DFT results

crystal	symmetry	method	result
magnesium cadmium oxide (Mg2CdO3)	P-3m1	G₀W₀@r2SCAN	G₀W₀ onset energy for fast impact ionization by hot electrons 12.06 eV; calculated E_g (G0W0, as used in the ionization rates) 4.40 eV; G0W0 onset of fast hole-initiated impact ionisation 16.9 eV; G0W0 electron lifetime at 15 eV above the CBM 3.76 fs
barium strontium niobium oxide (Ba3SrNb2O9)	P63/m	G₀W₀@r2SCAN	G₀W₀ onset energy for fast impact ionization by hot electrons 9.1 eV; G0W0 onset of fast hole-initiated impact ionisation 10.5 eV; G0W0 electron lifetime at 15 eV above the CBM 1.08 fs; calculated E_g (G0W0, as used in the ionization rates) 5.77 eV